Simulation summary

With r2SCAN meta-GGA, we obtain for Al substituting for Zn in Sc3Co2Zn3 (space group P31m) (1 in 9) an average DOS within approximately ±0.4 eV of the Fermi level of 0.784 states/eV per atom. Calculations on gallium telluride (Ga$_{2}$Te$_{3}$) (space group Cc) with r2SCAN with spin–orbit coupling (remark: The undoped crystal's own electrons and holes change the coefficient by 10 μV/K or more up to 10¹⁸ per cm³ at 900 K, and the second set's often at heavier doping and lower temperature too. Those values hang on the gap, and on giving electrons and holes the same relaxation time. r2SCAN usually makes a gap too narrow. HSE06 gives these bands a gap of 1.15 eV) yield a relaxation-time-normalized electrical conductivity of the undoped crystal at 600 K of 0.0021 ×10¹⁸ per Ω m s and a relaxation-time-normalized electrical conductivity of the undoped crystal at 900 K of 0.057 ×10¹⁸ per Ω m s. With r2SCAN+rVV10 shifted to the HSE06 gap, we obtain for C$_{6}$H$_{16}$Cl$_{6}$N$_{4}$O$_{4}$Re (space group P$\bar{1}$) a long-wavelength limit of the optical refractive index n$_{∞}$ of 1.80, a high-frequency dielectric constant of 3.25, a real part of the complex refractive index at 589 nm of 1.86, a birefringence Δn at long wavelengths of 0.257, a double refraction for 589 nm light of 0.315 and a constringence of 19. With r2SCAN meta-GGA, we obtain for LiCa2Ga2N2H (space group I4/mmm) a volume of 14.6 Å³ per atom. With HSE06 hybrid DFT, we obtain for Cs$_{2}$BeSiS$_{4}$ (space group Fddd) a theoretical direct band gap of 4.66 eV and a theoretical electronic band gap E$_{g}$ with SOC included of 4.42 eV. Calculations on AgAl$_{3}$ intermetallic (space group Pmmn) with r2SCAN meta-GGA yield an elastic shear modulus of 51.9 GPa, an E of 133 GPa, a transverse contraction ratio of 0.28, a crystal density of 4.85 g cm⁻³, a B of 99.0 GPa and a universal anisotropic index of 0.05. Calculations on the (100) surface of orthorhombic MnCoSi (space group Pnma) with r2SCAN meta-GGA yield a surface formation energy of 2.19 J/m^2. Calculations on beta-SbO2 (space group C2/c) (at 600 K) with r2SCAN meta-GGA yield a phonon frequency below which 50% of the heat is carried for a grain size of 100 nm of 87 1/cm and a phonon frequency below which 90% of the heat is carried for a grain size of 100 nm of 295 1/cm. Calculations on MgTiAuPt intermetallic (space group F$\bar{4}$3m) with AM05 (remark: doubtful: it includes the strain energy of another functional's geometry) yield a heat of formation of -0.62 eV per atom. Calculations on magnesium vanadium selenide (MgV$_{2}$Se$_{4}$) (space group C2/m) with HSE06 hybrid DFT yield a theoretical E$_{g}$ of 1.38 eV. With r2SCAN meta-GGA, we obtain for Hf$_{Ge}$ in melt-quenched amorphous GeO$_{2}$ (site average) (remark: the same calculation in HSE06 failed its lab check; a learned potential made the glass; only 2 of 6 sites gave a value) an E(0/−) - E$_{VBM}$ of 4.24 eV. With r2SCAN+U+rVV10, we obtain for rubidium silver nickel chloride (RbAgNiCl$_{6}$) (space group P312) a net magnetic moment μ of 0.00 Bohr magnetons per atom. Calculations on monoclinic ErNbO₄ (space group C2/c, No. 15) with r2SCAN meta-GGA yield a C11 of 250 GPa, a C12 of 83.9 GPa, a C13 of 169 GPa, a C22 of 249 GPa, a C23 of 90.9 GPa and a C33 of 288 GPa. With r2SCAN with HSE06 band edges, we obtain for Ti$_{Tm}$ in thulium titanium oxide (Tm$_{2}$Ti$_{2}$O$_{7}$) (space group Fd$\bar{3}$m) (at the allowed chemical potentials that minimize its formation energy) (remark: further charges may be stable) a defect formation energy at the valence band maximum (q = +1) of -2.36 eV, a defect formation energy at the valence band maximum (q = 0) of 1.08 eV, a defect formation energy at the valence band maximum (q = -1) of 4.76 eV and a defect formation energy at the valence band maximum (q = -3) of 12.04 eV. Calculations on the ($\bar{1}$12) surface of Ag$_{2}$CrCO$_{2}$F$_{6}$ (space group P$\bar{1}$) with r2SCAN meta-GGA yield a surface formation energy of 0.17 J/m^2. With r2SCAN with HSE06 band edges, we obtain for Al$_{Mg}$ in ordered Mg$_{0.5}$Zn$_{0.5}$O (space group Pmc2$_{1}$) (remark: further charges may be stable) an E(+/0) - E$_{VBM}$ of 3.77 eV and an E$_{CBM}$ - E(+/0) of 0.08 eV.